Calculated properties

| crystal | space group | theory | remark | result |
|---|---|---|---|---|
| orthorhombic SiS2 | Ibam | optB88-vdW | - | unit cell volume 293.1 Å³; number of formula units Z 4 |
| Ti2Co4AgAl | Cmmm | PET-OMat-S (machine-learned potential) | - | conventional cell volume 206.9 Å³; number of atoms in the cell 16 |
| Hg3O2Cl2 | P21/c, monoclinic | MACE-MPA-0 (machine-learned potential) | - | volume of the conventional unit cell 292.8 Å³; number of atoms in the cell 14 |
| Ba2GdInSe5 | Cmc21, orthorhombic | r2SCAN | - | cell volume V 1102 Å³; number of atoms in the cell 36 |
| PdPbS | Pca21, orthorhombic | r2SCAN | - | volume of the conventional unit cell (Z = 4) 249.7 Å³; volume per atom 20.81 Å³ |
| BiCsSe2 | R-3m, rhombohedral | HISS | - | unit-cell volume (hexagonal axes, 12 atoms) 403.8 Å³ |
| SiGe3O8 | P1, triclinic | HSE06 | - | volume of the conventional unit cell (12 atoms) 205.8 Å³ |
| ScPd6In2 | P-62m, hexagonal | r2SCAN+rVV10 | - | volume of the unit cell 147.5 Å³; number of formula units Z 1 |
| CuFeBr2I2 | C2 | r2SCAN | - | unit cell volume 406.3 Å³; number of atoms in the cell 12; volume per atom 33.86 Å³ |
| Sr2V2O7 | C2/m, monoclinic | rev-vdW-DF2 | - | conventional cell volume (Z = 2) 364.1 Å³ |
| NbWMo4 | Cmmm, orthorhombic | PBEsol | - | volume of the conventional unit cell 188.4 Å³; number of atoms in the cell 12 |
| corundum-type V2O3 | R-3c, rhombohedral | PBEsol | doubtful | unit-cell volume (hexagonal axes, 30 atoms) 281.9 Å³ |
| C10Br8 | P21/c, monoclinic | rVV10 | - | unit cell volume (Z = 2) 754.3 Å³; volume per atom 20.95 Å³ |
| CdZnSe2 | R3m, rhombohedral | PBE | - | cell volume (hexagonal axes) 319.0 Å³; number of formula units Z 3 |
| Bi5SbSeTe8 | Cm, monoclinic | PBE+D3(BJ) | - | cell volume 974.6 Å³; number of atoms in the cell 30 |
| Ta3W2Ru | P3m1 | PET-MAD-S 1.6 (machine-learned potential) | - | volume of the conventional unit cell (Z = 1) 98.43 Å³ |
| In3Ga2P2As3 | C2, monoclinic | MACE-MPA-0 (machine-learned potential) | - | cell volume 520.5 Å³; number of formula units Z 2 |
| Sr2Mg2Sb3As | P4mm | r2SCAN | - | unit-cell volume 229.9 Å³; number of formula units Z 1 |
| LaInF6 | Fm-3m | SevenNet-l3i5 (machine-learned potential) | - | unit cell volume 697.9 Å³; number of formula units Z 4 |
| B1 RbCl | - | PBE | - | volume of the conventional unit cell (Z = 4) 300.5 Å³ |
| Sc2Cu2Sn | Cmmm | r2SCAN | - | volume of the conventional unit cell (Z = 2) 181.6 Å³; volume per atom 18.16 Å³ |
| D03 Fe3Ga | - | PET-OMat-S (machine-learned potential) | - | unit-cell volume 190.1 Å³; number of formula units Z 4 |
| SnO2 | Fd-3m, cubic | r2SCAN+D3(BJ) | - | cell volume (24 atoms) 678.6 Å³ |
| FrCmTe2 | R-3m, rhombohedral | r2SCAN+rVV10 | - | cell volume V (hexagonal axes, 12 atoms) 493.8 Å³; volume per atom 41.15 Å³ |
| MgHg3SeTe3 | R3m, rhombohedral | LDA | - | unit cell volume (hexagonal axes, 24 atoms) 768.9 Å³ |
| La5NiSe4 | R-3m, rhombohedral | r2SCAN+rVV10 | - | conventional cell volume (hexagonal axes, Z = 6) 1663 Å³ |
| HfSiC2 | P63mc, hexagonal | PBEsol | - | unit cell volume 104.2 Å³; number of formula units Z 2 |
| SrPtZnSi2 | F222 | HSE06 | - | volume of the conventional unit cell (Z = 4) 367.1 Å³ |
| mullite-type Bi2Ga4O9 | - | vdW-DF-cx | - | cell volume (30 atoms) 392.4 Å³ |
| Ca5Mg | P4/mmm, tetragonal | SevenNet-l3i5 (machine-learned potential) | doubtful: it relaxed to a cell whose proportions differ from the given one's by over 8% | cell volume V 232.3 Å³; number of atoms in the cell 6 |
| SnGeSi2O8 | C2, monoclinic | MACE-MPA-0 (machine-learned potential) | - | unit cell volume 402.1 Å³; number of formula units Z 2 |
| Sr2RhO5 | P212121, orthorhombic | r2SCAN | - | volume of the conventional unit cell 430.1 Å³; number of formula units Z 4; volume per atom 13.44 Å³ |